tetragonal Ti-Au compound TiAu2 [I4/mmm, tetragonal], sheared by +2.4% between the [100] and [001] axes by TM -> magnetic moment 0.13 μB/atom
triclinic ZnMo2F8 (zinc molybdenum fluoride) [P-1, triclinic] by r2SCAN+U -> magnetic moment 0.00 μB/atom
Mn3Ga [P63/mmc], (10-10) surface, 13.2 Å film by HSE (remark: not the ground state; doubtful: the cells may be in different spin or electronic states, so their differences needn't come from the stated change) -> magnetic moment 2.65 μB/atom
monoclinic VPtS4 (vanadium platinum sulfide) [P2/m, monoclinic] by r²SCAN -> magnetic moment 0.18 μB/atom
orthorhombic Sc-Ti-Ru-Al compound ScTiRu4Al4 [Cmmm, orthorhombic] by r²SCAN -> magnetic moment 0.00 μB/atom
trigonal Ag2Cr2TiSe6 (silver chromium titanium selenide) [P-31m, trigonal] by r²SCAN -> magnetic moment 0.00 μB/atom
monoclinic CeGd3N4 (cerium gadolinium nitride) [P2/c, monoclinic] by r²SCAN -> magnetic moment 0.00 μB/atom
orthorhombic Fe-Pt-Pd compound FePtPd14 [Amm2, orthorhombic] by HSE -> magnetic moment 0.61 μB/atom
tetragonal SrHf2H6 (strontium hafnium hydride) [P4/nmm, tetragonal] by r²SCAN -> magnetic moment 0.04 μB/atom
Ag3Co2Cl8 [C2/m] by r2SCAN+U -> magnetic moment 0.39 μB/atom
KMoOsO6 [P-31c] by r²SCAN (remark: doubtful) -> magnetic moment 0.33 μB/atom
hexagonal MoVTe4 (molybdenum vanadium telluride) [P-6m2, hexagonal], uniaxial [1-100] strain of -3% by HSE -> magnetic moment 0.17 μB/atom
triclinic TlFeCl5 (thallium iron chloride) [P-1, triclinic] by r2SCAN+U+rVV10 -> magnetic moment 0.00 μB/atom
triclinic YNb3C3 (yttrium niobium carbide) [P1, triclinic] by GGA-PBEsol -> magnetic moment 0.00 μB/atom
ScZr3N5 [C2/m] by r2SCAN+rVV10 -> magnetic moment 0.00 μB/atom
orthorhombic Tl2CuVSe4 (thallium copper vanadium selenide) [Fddd, orthorhombic] by r2SCAN+rVV10 -> magnetic moment 0.00 μB/atom
trigonal HfSeTe [P3m1, trigonal] by r²SCAN -> magnetic moment 0.00 μB/atom
monoclinic iron(III) oxychloride [P2/c, monoclinic], in the FeOBr lattice by r2SCAN+rVV10 -> magnetic moment 0.00 μB/atom
Rb3Cu2HgF9 [P-3m1] by r²SCAN -> magnetic moment 0.13 μB/atom
tetragonal La2Ni5P5 (lanthanum nickel phosphide) [I4/mmm, tetragonal] by r²SCAN -> magnetic moment 0.00 μB/atom
triclinic AuCu4O4P [P-1, triclinic] by r2SCAN+rVV10 (remark: the magnetic order is undecided) -> magnetic moment 0.00 μB/atom
MgMnN2 [R-3m] by r2SCAN+rVV10 -> magnetic moment 0.00 μB/atom
CaC2-type cerium dicarbide by r²SCAN -> magnetic moment 0.00 μB/atom
rhombohedral NiSnF6·6H2O [R-3, rhombohedral] by r2SCAN+U+rVV10 -> magnetic moment 0.08 μB/atom